DFT results

## orthorhombic ZrSc2N3 in Immm
r2SCAN+rVV10 results
total spin moment: 0.00 μB per formula unit

## orthorhombic Cu2MgLa2 in Cmmm
r²SCAN results
total spin moment: 0.00 μB per formula unit